S8O (Pca21), neutral vacant sulfur site (Vac_S), Wyckoff position 4a at (0.03, 0.53, 0.49), S-rich limit / r²SCAN+rVV10 / unrelaxed formation energy E_f 1.75 eV / total moment difference (final − initial) 0.0 Bohr magnetons